formula, symmetry, system, functional, remark, result
Ta-W compound TaW, No. 221, Mn in dilute solid solution, DFT-r2SCAN, it replaces W, dissolution energy at saturation 0.40 eV; ΔV -2.0 Å³ per solute atom; magnetic moment m of the solute 2.9 Bohr magnetons
radium aluminum selenide (RaAl₂Se₄), No. 97, -, r²SCAN+rVV10, -, electron effective mass in the ab plane 0.32 m_e; electron m* (∥ c) 0.30 m_e
FeNbO3F, P21/m, -, r²SCAN+U, -, bulk modulus B 123 GPa
C₁₂H₄₄Cl₁₂In₂N₆O₄, No. 2, -, r²SCAN+rVV10, -, electron effective mass m_e* along the a direction 0.88 m_e; m_e* at 5° from the (010) plane normal 1.6 m_e; electron effective mass at 6° from the c axis 3.5 m_e
V₂OF₅, No. 1, -, r²SCAN+U, -, C24 -12.8 GPa; C25 -0.1 GPa; C26 -2.4 GPa; C34 2.9 GPa; C35 0.0 GPa; C36 0.3 GPa
Cs2PtBr4Cl2, I4/mmm, -, r²SCAN+rVV10, -, convex hull distance ΔE_hull 4 meV/atom; atomization energy per atom 3.15 eV per atom; crystal density 4.95 g/cm^3; heat of formation with spin-orbit effects included -1.351 eV per atom
C₄H₈MnN₂O₆, No. 15, -, r²SCAN+U+rVV10, -, B/G 2.34; longitudinal sound velocity v_L 4.31 km s⁻¹; S-wave velocity V_S 2.25 km s⁻¹; mean sound speed 2.51 km s⁻¹; θ_Debye 351 K; κ_min 1.1 W/(m K)
AuZn(111) on a Cr₂O₃(0001) substrate, -, -, r²SCAN+rVV10 with HSE06 band edges, this method failed a lab check: a barrier's change between two metals on one substrate, E_c − E_F at the interface 1.94 eV; E_F − E_v at the interface 2.60 eV
Sc-Ag-Au compound Sc₄AgAu₃, No. 166, -, DFT-r2SCAN, -, modulus of elasticity in shear 39.8 GPa; Young's modulus E 106 GPa; Poisson's ratio ν 0.34; crystal density 9.35 g/cm^3; modulus of hydrostatic compression 108 GPa; universal anisotropy index A^U 0.41
copper indium telluride (CuIn₅Te₈), No. 111, -, r²SCAN+rVV10 and r²SCAN, signs depend on the cell's orientation, piezoelectric constant d14 -7.2 pC/N; piezoelectric constant d36 -6.6 pC/N
magnesium tantalum oxide (MgTa₂O₆), No. 60, electrons in the conduction band, r²SCAN + SOC, -, Seebeck coefficient at 900 K and a carrier concentration of 1e+18 cm⁻³ -823 μV K⁻¹; Seebeck coefficient at 900 K and a carrier concentration of 1e+19 cm⁻³ -624 μV K⁻¹; Seebeck coefficient at 900 K and a carrier concentration of 1e+20 cm⁻³ -426 μV K⁻¹; Seebeck coefficient at 900 K and a carrier concentration of 1e+21 cm⁻³ -228 μV K⁻¹
hafnium vanadium indium carbide (Hf₃VIn₂C₂), No. 156, -, DFT-r2SCAN, -, "plasma frequency ω_p 2.92 eV; v_F,rms 3.79 ×10⁵ m/s; product of electrical resistivity ρ and carrier mean free path λ 28.8 ×10⁻¹⁶ Ω m²; lowest plasma frequency ω_p 1.24 eV; maximum Drude plasma frequency 3.46 eV; electrical resistivity times electron mean free path (ρ·λ) for transport along the best axis 21.1 ×10⁻¹⁶ Ω m²"
Mo-Au compound Mo₃Au₅, No. 25, lattice fixed to that of Mo₃Pd₅, DFT-HSE06, -, theoretical bandgap energy 0.0 eV
gallium selenide (GaSe), No. 187, "gallium-site bismuth (BiGa) (site 1 of 2), substituted fraction x = 1/16", PET-OMat-S+D3(BJ) (machine-learned potential), -, substitutional energy 2.1 eV
orthorhombic TbCrO₃, -, -, r²SCAN+U, -, Cr–O nearest-neighbor distance 1.98 Å; Tb–O nearest-neighbor distance 2.25 Å
Ca-Y-Cu-Zn compound CaYCuZn, No. 216, -, DFT-r2SCAN, -, average Bader charge of Ca 1.29 e; average Bader charge of Y 1.46 e; average Bader charge of Cu -1.41 e; average Bader charge of Zn -1.34 e
Na₃Cu(NO₃)(P₂O₇)·3H₂O, No. 11, -, DFT-r2SCAN, -, net magnetic moment μ 0.0 Bohr magnetons per atom
copper zinc rhodium oxide (CuZnRhO₄), No. 74, T = 300 K, DFT-r2SCAN, -, force from third-order IFCs as % of that from second-order IFCs at classical thermal displacements 16; percentage contribution of four-phonon processes to the scattering of heat-carrying phonons 5; coherences' conductivity κ_C as a percentage of total lattice thermal conductivity 1
La₂O₂(SeO₄), No. 15, T = 600 K, DFT-r2SCAN, -, lattice thermal conductivity κ_L in the a direction 1.5 W/(m K); lattice thermal conductivity along the b axis 2.2 W/(m K); lattice part of the thermal conductivity along c 2.4 W/(m K)
zirconium titanium indium nitride (ZrTiInN), No. 186, temperature: 300, Boltzmann equation in the hybrid HSE06, "without scattering by electrons; metallic, and in good metals electrons carry most of the heat; the lattice part leaves out scattering by electrons, so may be too high", "average lattice thermal conductivity at 300 K (HSE06) 17.2 W/(m K); min. principal κ_L (300 K, BTE, HSE06) 6.58 W/(m K); highest-to-lowest directional ratio of lattice thermal conductivity κ_l at 300 K obtained by solving the BTE with HSE06 3.42"
beta-HfB₂O₅, -, positive charge carriers (holes), r²SCAN + SOC, -, Seebeck coefficient at 300 K and a carrier concentration of 1e+18 cm⁻³ 731 μV K⁻¹; Seebeck coefficient at 300 K and a carrier concentration of 1e+19 cm⁻³ 533 μV K⁻¹; Seebeck coefficient at 300 K and a carrier concentration of 1e+20 cm⁻³ 338 μV K⁻¹; Seebeck coefficient at 300 K and a carrier concentration of 1e+21 cm⁻³ 161 μV K⁻¹
Ta2O5, Cmcm, -, DFT-r2SCAN, -, average on-site IFC (Ta) 566 N/m; average on-site IFC (O) 259 N/m
elpasolite K₂NaScF₆, No. 225, -, DFT-r2SCAN, -, B/G 1.71; longitudinal sound velocity v_L 5.43 km s⁻¹; S-wave velocity V_S 3.11 km s⁻¹; mean sound speed 3.46 km s⁻¹; θ_Debye 417 K; κ_min 1.1 W/(m K)
barium strontium oxide (Ba₅SrO₆), No. 12, "oxygen-site nitrogen (NO), 4i site, fractional coordinates 0.26, 0, 0.75, growth regime where this defect forms most readily", r²SCAN with HSE06 band edges, -, formation energy (E_F = E_g/2) 1.22 eV
barium magnesium manganese selenide (BaMg₂MnSe₄), No. 63, -, r²SCAN+rVV10, -, Mn–Se nearest-neighbor distance 2.44 Å; Mg–Se nearest-neighbor distance 2.69 Å; Ba–Se nearest-neighbor distance 3.20 Å
Ni-In-Ga compound NiInGa₄, No. 11, -, DFT-r2SCAN, -, imaginary part of the interband dielectric function at 0.5 eV 117; imaginary part of the interband dielectric function at 0.75 eV 98; imaginary part of the interband dielectric function at 1 eV 79; imaginary part of the interband dielectric function at 1.25 eV 59; imaginary part of the interband dielectric function at 1.5 eV 45; imaginary part of the interband dielectric function at 2 eV 28
nickel molybdenum oxide (NiMoO₃), No. 148, +1% equibiaxial strain in (0001), PET-OMat-S (machine-learned potential), doubtful: it relaxed to a cell whose proportions differ from the given one's by over 8%, "strain energy per atom 1.804 meV/atom; average in-plane normal stress (+ tensile, − compressive) 2.570 GPa"
iron iridium gallium germanide (Fe₄Ir₂GaGe), No. 115, -, DFT-r2SCAN, -, modulus of elasticity in shear 55.6 GPa; Young's modulus E 153 GPa; Poisson's ratio ν 0.37; crystal density 12 g/cm^3; modulus of hydrostatic compression 201 GPa; universal anisotropy index A^U 7.0
BaIn₂Si₃O₁₀, No. 11, T = 300 K, DFT-r2SCAN, -, frequency ω at which the normalized cumulative κ_L of 100 nm grains reaches 50% 66 cm-1; frequency ω at which the normalized cumulative κ_L of 100 nm grains reaches 90% 235 cm-1
CdGaSbS, No. 160, positive charge carriers (holes), HSE06 + SOC, -, Seebeck coefficient at 300 K and a carrier concentration of 1e+18 cm⁻³ 333 μV K⁻¹; Seebeck coefficient at 300 K and a carrier concentration of 1e+19 cm⁻³ 157 μV K⁻¹; Seebeck coefficient at 300 K and a carrier concentration of 1e+20 cm⁻³ 56 μV K⁻¹
La-Sn-Bi compound LaSnBi, No. 63, (130) surface plane, DFT-r2SCAN, -, surface energy per unit area 0.7 J/m²
BaS₃O₉, No. 4, -, DFT-r2SCAN, -, energy separation ΔE to the next valence band 0.00 eV